DFT results

| compound | space group | case | functional | widening of HSE06's gap by G0W0 [eV] |
|---|---|---|---|---|
| CaGeN2 | I-42d | - | derived from G0W0 from HSE06 | 0.58 |
| CsGa3Te8Cl12 | Pm | start: HSE06 | derived from G0W0 from HSE06 | 0.99 |